Computed values

At the r²SCAN level, IrCr$_{3}$ (Pm$\bar{3}$n, no. 223) (pressure: 15 GPa) shows a DOS within ~0.2 eV of E$_{F}$ of 1.339 states/eV per atom.
At the r²SCAN level, Sr2Mg4Sn3Bi (P-4m2) shows an absolute value of eQV_zz/h at the bismuth nucleus of 486 MHz and a highest Bi NQR frequency of 81.1 MHz.
At the r²SCAN level, BaSrZn4 (Immm) (remark: metallic, and in good metals electrons carry most of the heat) shows a bulk modulus divided by modulus of rigidity of 2.74, a speed of sound (longitudinal) of 3.22 km/s, a transverse sound velocity of 1.59 km/s, an average sound velocity of 1.79 km/s, a T$_{Debye}$ of 178 K and a minimum lattice thermal conductivity of 0.40 W m⁻¹ K⁻¹.
At the r2SCAN+rVV10 level, AcBaSbTe (R3m, no. 160) shows an in-plane (ab) electron effective mass of 0.31 m₀ and an effective electron mass in the c direction of 0.32 m₀.
At the r²SCAN level, Ti$_{5}$FeN$_{6}$ (C2/m, no. 12) shows a Drude plasma frequency of 4.51 eV, an RMS Fermi velocity of 4.34 ×10⁵ m/s, a bulk resistivity × electron mean free path of 11.3 ×10⁻¹⁶ Ω m², a minimum plasma frequency of 3.73 eV, a ħω_p (max) of 4.98 eV and a product of resistivity and electron mean free path along the most favourable axis of 9.18 ×10⁻¹⁶ Ω m².
At the r2SCAN+rVV10 level, Sn$_{2}$TeAt$_{2}$ (R$\bar{3}$m, no. 166) shows an average on-site IFC (Sn) of 43 N/m, an average on-site IFC (Te) of 61 N/m and an average on-site IFC (At) of 38 N/m.
According to LAK, L12 Pt$_{3}$Ge (Pm$\bar{3}$m, no. 221) has a DOS within ~0.2 eV of E$_{F}$ of 0.367 states/eV per atom and an average Fermi velocity of 3.165 10⁵ m/s.
According to r²SCAN, HgHF3 (P21/c) has a d$_{NN}$(H–F) of 1.05 Å and a d$_{NN}$(Hg–F) of 2.26 Å.
According to r²SCAN, RuCu$_{3}$F$_{8}$ (C2, no. 5) has a volume per atom of 13.2 A^3/atom.
At the r²SCAN level, VCoAs (F-43m) shows an average volume of vanadium atoms by Bader partitioning of 10.3 Å3, an average volume of cobalt atoms by Bader partitioning of 12.5 Å3 and an average volume of arsenic atoms by Bader partitioning of 18.9 Å3.
At the r2SCAN+U shifted to the HSE06 gap level, TiNaK$_{2}$F$_{6}$ (Immm, no. 71) shows a direct absorption onset at α = 1 μm⁻¹ of 3.40 eV, a computed offset of the absorption onset above the band gap of 0.16 eV, a direct absorption onset at α = 10 μm⁻¹ of 8.33 eV, an absorption coefficient at 589 nm from direct transitions of 0.00 per μm and a limiting efficiency of a 0.5-micrometre-thick solar cell based on the direct absorption spectrum of 0.2 %.
At the r2SCAN+U level, FeZnMg$_{14}$O$_{16}$ (P4/mmm, no. 123) shows a √⟨u²⟩ per Cartesian component for Mg at 0 K of 0.047 Å, a √⟨u²⟩ per Cartesian component for Zn at 0 K of 0.039 Å, a √⟨u²⟩ per Cartesian component for Fe at 0 K of 0.039 Å and a √⟨u²⟩ per Cartesian component for O at 0 K of 0.051 Å.
At the r2SCAN+U+rVV10 level, Tl$_{2}$FeC$_{2}$O$_{6}$ (C2/m, no. 12) shows a Tl 6s electron count per atom (filled states) of 1.8, a band center ε_6s − E$_{VBM}$ of occupied Tl states of -4.12 eV, a Tl 6p electron count per atom (filled states) of 0.7, a band center ε_6p − E$_{VBM}$ of occupied Tl states of -4.84 eV, a Fe 3d electron count per atom (filled states) of 6.2 and a band center ε_3d − E$_{VBM}$ of occupied Fe states of -3.41 eV.
At the r²SCAN level, BiHg$_{2}$Ba$_{4}$AsSb$_{2}$ (Pm, no. 6) shows an a-axis length of 8.593 Å, a b-axis length of 4.926 Å, a c of 9.162 Å, a calculated density of 6.631 g/cm3, an average distance from each atom to its closest neighbor of 3.089 Å and a cell angle beta (conventional cell) of 107.4 degrees.
At the r2SCAN and PBEsol+U level, MnCu$_{2}$SiS$_{4}$ (I$\bar{4}$2m, no. 121) shows a C11 of 111 GPa, a C12 of 75.1 GPa, a C13 of 67.6 GPa, a C33 of 105 GPa, a C44 of 41.2 GPa and a C66 of 43.7 GPa.
At the HSEsol level, Zn$_{2}$HgCd$_{3}$TeSe$_{5}$ (Cm, no. 8) shows a volume per atom of 27.0 A^3/atom.
According to r²SCAN, Sc$_{6}$As$_{2}$Te$_{3}$Se (C2/m, no. 12) has a Drude plasma frequency of 2.97 eV, an RMS Fermi velocity of 4.03 ×10⁵ m/s, a bulk resistivity × electron mean free path of 23.8 ×10⁻¹⁶ Ω m², a minimum plasma frequency of 2.13 eV, a ħω_p (max) of 3.45 eV and a product of resistivity and electron mean free path along the most favourable axis of 18.2 ×10⁻¹⁶ Ω m².
At the HSE06 level, a hydrogen interstitial in Cd$_{2}$OSe (I$\bar{4}$2d, no. 122) shows a transition level ε(0/1+) measured from the VBM of 0.84 eV and a transition level ε(0/1+) measured down from the CBM of 0.00 eV.
At the PBEsol level, SnBa$_{2}$SbO$_{6}$ (Fm$\bar{3}$m, no. 225) shows a Poisson's ratio (Hill) of 0.256, a v$_{L}$ (polycrystal) of 6.069 km/s, a transverse wave speed c$_{T}$ in a polycrystalline solid of 3.478 km/s and a θ$_{D}$ from elastic constants of 470.8 K.
According to r2SCAN shifted to the HSE06 gap, MgAgAs-type NiLuSb has a static index of refraction (electronic only) of 3.99, an ε$_{∞}$ of 15.9, an optical constant n at 589 nm of 4.85, a direct absorption onset at α = 1 μm⁻¹ of 1.49 eV, a computed offset of the absorption onset above the band gap of 1.14 eV and a direct absorption onset at α = 10 μm⁻¹ of 1.54 eV.
At the r²SCAN level, IrRb$_{2}$Br$_{2}$Cl$_{4}$ (I4/mmm, no. 139) shows a magnon bandwidth W of 167 meV.
According to r2SCAN+rVV10, InMgYCl$_{6}$ (P$\bar{3}$1c, no. 163) has an electric field gradient V$_{zz}$ at Y of 1.20 ×10²¹ V/m², a η$_{Q}$(Y) of 0.00, an electric field gradient V$_{zz}$ at Mg of -0.109 ×10²¹ V/m², a η$_{Q}$(Mg) of 0.00, an absolute value of eQV_zz/h at the magnesium nucleus of 0.525 MHz and a highest Mg NQR frequency of 0.157 MHz.
At the r2SCAN+U level, V$_{2}$O$_{3}$F (Amm2, no. 38) shows a computed minimum direct band gap of 0.83 eV.
Measurements on PtNa2F6 (P321) find a refractive index of 1.469 (single crystal, middle principal value). According to r2SCAN shifted to the HSE06 gap, PtNa$_{2}$F$_{6}$ (P321, no. 150) has a static index of refraction (electronic only) of 1.52, an ε$_{∞}$ of 2.31, an optical constant n at 589 nm of 1.53, a birefringence in the long-wavelength limit of 0.021, a birefringence (λ = 589 nm) of 0.023 and a V$_{d}$ of 49.
At the r2SCAN+rVV10 level, amorphous Al64Hf36 oxynitride with 31% N (remark: a learned potential made the glass) shows a mass density (ρ) of 6.020 g/cm3, an E-modulus of 167.897 GPa, a mean cationic coordination number ⟨CN⟩ of 4.900, a mean bond distance of 1.958 Å and a formation energy relative to the pure elements of -2.747 eV per atom.
According to PBEsol, TiPtNi2 (Cmcm) has a lowest optical-branch frequency at the BZ center (negative for an imaginary mode) of 100.7 cm-1.
According to r²SCAN, Li$_{4}$As$_{2}$O$_{7}$ (P$\bar{1}$, no. 2) has a volume per atom of 11.6 A^3/atom.
At the r2SCAN+rVV10 level, NpY$_{2}$Rb$_{2}$Se$_{6}$ (C2/m, no. 12) shows an electron effective mass for density of states calculations of 6.8 m₀, a N$_{C}$ (300 K) of 4.5e+20 cm⁻³, an energy of the next same-spin conduction band above the lowest conduction band of 0.00 eV, an effective mass (holes) of 5.4 m₀, a hole DOS effective mass of 7.6 m₀ and a valence band effective density of states N$_{v}$ at 300 K of 5.2e+20 cm⁻³.
At the MACE-MPA-0 (machine-learned potential) level, substitutional chlorine on the nitrogen site (next to 3 Mo and 3 Ru) in RuCrMo$_{2}$N$_{4}$ (P$\bar{3}$m1, no. 164) (sublattice concentration 1/16) shows a substitutional energy of 1.64 eV.
According to r²SCAN, Ca$_{6}$AsN$_{2}$Br$_{3}$ (C2/m, no. 12) has a Br 4p electron count per atom (filled states) of 5.7 and a band center ε_4p − E$_{VBM}$ of occupied Br states of -4.22 eV.
According to r²SCAN, BiIn$_{2}$Ba$_{5}$ (I4/mcm, no. 140) has a net spin moment of 0.27 μB per atom.
At the r2SCAN+SOC level, Lu$_{2}$AsTe (P$\bar{6}$m2, no. 187) (remark: doubtful: it includes the strain energy of another functional's geometry) shows an E − E(P63/mmc ordering) of 112.8 meV per atom.